Simulation summary

With r2SCAN, we obtain for orthorhombic ordered W1.5Mo1.5Al (Pmm2) an electronic density of states near the Fermi level (within about 0.4 eV) of 0.400 states/eV per atom. Calculations on tetragonal Ca8Bi5Sb (I-4) with r²SCAN+rVV10 yield a mean net atomic charge of Ca from Bader analysis of 1.37 e, a mean net atomic charge of Bi from Bader analysis of -1.80 e and a mean net atomic charge of Sb from Bader analysis of -1.95 e. With r²SCAN+rVV10, we obtain for the SrRuO3(100)/cubic LaAlO3(110) interface (remark: this method failed a lab check: work of separation) a work of separation (WoS) of 3.61 J/m2. With r²SCAN+rVV10, we obtain for trigonal Na2LuS2 (P-3m1) a calculated VBM–CBM gap of 0.0 eV. With r²SCAN+rVV10, we obtain for the TiAl(101)/AlF3(01−12) interface (remark: this method failed a lab check: a work of adhesion's change between two substrates) an interfacial cleavage energy of 0.850 J/m2, a work of adhesion (lesser of the work of separation and twice the metal surface energy) of 0.848 J/m2 and a Young's contact angle of 126 deg. Calculations on tetragonal Mg2HgZn2Se5 (I-4m2) with r²SCAN + spin-orbit coupling yield a σ_aa/τ at zero doping and T = 900 K of 0.0014 ×10¹⁸ per Ω m s and a σ_c/τ (undoped, 900 K) of 0.00092 ×10¹⁸ per Ω m s. Calculations on V2Sb(PO4)3 (C2/c) with HSE06 yield a calculated minimum direct band gap of 3.21 eV and a calculated E_g^SOC of 3.12 eV. Calculations on SrCaNi (P21/m) with r²SCAN+rVV10 yield a magnetization M of 0.0 Bohr magnetons per atom.